When IrRh2Ni2Al5 (space group P4/mmm) is calculated with DFT-r2SCAN, the lattice constant a is 2.949 Å, the c-axis lattice parameter is 14.59 Å, the ρ_calc is 8.506 g/cc, the average nearest-neighbour interatomic distance is 2.529 Å and the minimum nearest-neighbour distance is 2.494 Å.

When wurtzite ZnO is calculated with BEEF-vdW, the lattice constant a is 3.294 Å and the c-axis lattice parameter is 5.329 Å. In experiments on it, a = 3.25, c = 5.21 Å.